Simulation summary

1. orthorhombic TiNbMoCo [Imm2, no. 44]: PBEsol+SOC density of states N(E) averaged over approximately EF ± 0.2 eV 1.176 states/eV per atom
2. β-MoB: PBEsol density of states N(E) averaged over approximately EF ± 0.2 eV 0.452 states/eV per atom, Fermi velocity averaged over the Fermi surface 5.751 10⁵ m/s
3. NdAlSi2 [P-3m1], +2.4% biaxial strain in the (0001) plane, other dimensions held: HISS density of states N(E) averaged over approximately EF ± 0.2 eV 0.253 states/eV per atom, near-EF spin polarization 5.41 %, max. atomic spin moment ms 3.049 μ_B, strain energy per atom 14.26 meV/atom, mean in-plane normal stress in the tension-positive convention 4.466 GPa
4. rhombohedral TaO [R-3m, no. 166], 8 GPa: HISS density of states N(E) averaged over approximately EF ± 0.2 eV 0.335 states/eV per atom, Fermi velocity averaged over the Fermi surface 9.956 10⁵ m/s
5. TbB₂, (11-20)-cut slab, about 8 Å thick, with lutetium in place of the outermost terbium: PBEsol density of states N(E) averaged over approximately EF ± 0.2 eV 1.224 states/eV per atom, near-EF spin polarization -72.61 %, max. atomic spin moment ms 6.053 μ_B
6. tetragonal La₂MoO₂ [I4/mmm, no. 139]: LDA (remark: doubtful: a missing or small moment may come from starting with too little spin, or none) density of states N(E) averaged over approximately EF ± 0.2 eV 1.463 states/eV per atom
7. Mn2CoSn [F-43m], at 10 GPa: LDA density of states N(E) averaged over approximately EF ± 0.2 eV 1.657 states/eV per atom, Fermi velocity averaged over the Fermi surface 1.597 10⁵ m/s, near-EF spin polarization -35.97 %, max. atomic spin moment ms 2.783 μ_B
8. monoclinic Ag₂Te₂S [C2/m, no. 12]: r²SCAN density of states N(E) averaged over approximately EF ± 0.2 eV 0.430 states/eV per atom